r²SCAN run on BaCaGe in Pnma finished: maximum phonon wavenumber = 193 cm⁻¹, highest zone-centre LO frequency = 193 cm⁻¹, average phonon frequency ⟨ω⟩ = 112 cm⁻¹, Debye temperature from the mean lattice vibrational frequency = 215 K, maximum phonon gap = 9 cm⁻¹, zero-point vibrational energy (ZPVE) = 20.8 meV per atom
r²SCAN run on LaPdP in P63/mmc finished: maximum phonon wavenumber = 323 cm⁻¹, average phonon frequency ⟨ω⟩ = 150 cm⁻¹, Debye temperature from the mean lattice vibrational frequency = 288 K, maximum phonon gap = 56 cm⁻¹, zero-point vibrational energy (ZPVE) = 27.9 meV per atom, specific heat c_v at 298 K = 0.257 kJ/(kg K)